DFT results

- ZnInGaO4 (R3m), interstitial Mn, in the growth that favours it most: r²SCAN with HSE06 band edges (remark: further charges may be stable) defect formation energy ΔHD,q (q = +4, EF = EV) -5.57 eV, defect formation energy ΔHD,q (q = +2, EF = EV) -3.13 eV
- (100) N₄YZr₃ surface (#221): the study of adsorption in HSE06 (starting from r²SCAN's structures) H adsorption energy (HSE06) -0.554 eV